Crystal; Symmetry; Theory; Result
Ca3MgZn4; P4/mmm; r2SCAN; "Ca 3d projected DOS at the Fermi level (states/eV per Ca atom) 0.60; Zn 3d projected DOS at the Fermi level (states/eV per Zn atom) 0.005"
Ga2MgSc3; P-3m1; r2SCAN; "Sc 3d projected DOS at the Fermi level (states/eV per Sc atom) 0.90; Ga 4s projected DOS at the Fermi level (states/eV per Ga atom) 0.018; Ga 4p projected DOS at the Fermi level (states/eV per Ga atom) 0.16"
SnNbS2; P-6m2; r2SCAN; "Sn 5s projected DOS at the Fermi level (states/eV per Sn atom) 0.065; Sn 5p projected DOS at the Fermi level (states/eV per Sn atom) 0.29; Nb 4d projected DOS at the Fermi level (states/eV per Nb atom) 0.44; S 3p projected DOS at the Fermi level (states/eV per S atom) 0.081"
Zn8Fe4La; I4/mmm; r2SCAN; "La 5d projected DOS at the Fermi level (states/eV per La atom) 0.96; La 4f projected DOS at the Fermi level (states/eV per La atom) 0.090; Fe 3d projected DOS at the Fermi level (states/eV per Fe atom) 0.81; Zn 3d projected DOS at the Fermi level (states/eV per Zn atom) 0.012"